DFT results

| formula | space group | case | functional | remark | result |
|---|---|---|---|---|---|
| LiAlCr4Te8 | F-43m, No. 216 | - | r²SCAN+rVV10 | - | electron density-of-states effective mass 0.53 m0; conduction-band effective DOS at 300 K 9.7e+18 cm^-3; energy separation to the next conduction band of the same spin 0.00 eV; spin splitting between the conduction band edges 0.02 eV; hole mass 1.1 m0; hole DOS effective mass 1.5 m0 |
| Cs12Au6Sn | Im-3, No. 204 | - | r2SCAN | - | formation energy from the elements -0.2 eV atom⁻¹ |
| TiMo4Al3 | I4/mmm | - | PET-OMat-S (machine-learned potential) | - | wavenumber of the lowest-lying optical phonon at the Brillouin zone centre (negative if imaginary) 93.14 cm-1 |
| HfZrBr8 | P2, No. 3 | - | r²SCAN+D3(BJ) | - | wavenumber of the lowest-lying optical phonon at the Brillouin zone centre (negative if imaginary) 30.62 cm-1 |
| BaSn3 | P63/mmc, No. 194 | (10-11) surface, terminated by 2 Sn, with Ba beneath | r2SCAN | - | surface energy γ 0.3 J/m2 |
| Pa2S3 | Pnma, No. 62 | - | r2SCAN | - | 6d orbital population per Pa atom (occupied states) 2.6; 5f orbital population per Pa atom (occupied states) 1.8; Pa 5f-band center vs. E_F (occupied states) -1.30 eV; 3p orbital population per S atom (occupied states) 4.3; S 3p-band center vs. E_F (occupied states) -4.67 eV |
| Ti2Sn3O10 | Cmm2 | - | r2SCAN | without LO-TO splitting | top zone-centre optical mode 780 cm-1 |
| Gd4Cu2O | I4/mmm, No. 139 | - | r2SCAN | - | principal component of the electric field gradient at the copper site 5.74 ×10²¹ V/m²; asymmetry parameter of the electric field gradient at Cu 0.00; modulus of the copper nuclear quadrupole coupling e²Qq/h 30.5 MHz; maximum copper nuclear quadrupole resonance (NQR) frequency 15.3 MHz; principal component of the electric field gradient at the oxygen site 3.04 ×10²¹ V/m²; asymmetry parameter of the electric field gradient at O 0.00 |
| BaNi2Sb2 | C2/m, No. 12 | - | r2SCAN | - | imaginary dielectric function ε_2 (interband only) at 3 eV 8.0; imaginary dielectric function ε_2 (interband only) at 5 eV 6.9 |
| CuGaSTe | P-3m1, No. 164 | - | HSE06+D3(BJ) | - | formation energy from the elements -0.1 eV atom⁻¹ |
| CrB4 (001) contact to rhombohedral LaAlO3 (0001) | - | - | r²SCAN+rVV10 with HSE06 band edges | this method failed a lab check: a barrier's change between two metals on one substrate | electron barrier height 1.35 eV; hole barrier height 3.90 eV |
| Ba2PtIrO6 | C2/m, No. 12 | - | r2SCAN | - | atomic volume 15 Å³ per atom |
| YInWO6 | P42nm, No. 102 | - | r2SCAN | without LO-TO splitting | top zone-centre optical mode 844 cm-1 |
| CsRbAg2BrCl3 | Cm, No. 8 | - | r2SCAN | - | wavenumber of the lowest-lying optical phonon at the Brillouin zone centre (negative if imaginary) 30.81 cm-1 |
| Sc5IrAg4 | P4/mmm, No. 123 | - | r2SCAN | - | NN Sc–Ir separation 2.81 angstrom; NN Sc–Ag separation 2.94 angstrom |
| Ni4VO4(PO4)F2 | P21/c, No. 14 | - | r2SCAN | - | modulus of rigidity 46 GPa; tensile modulus 123 GPa |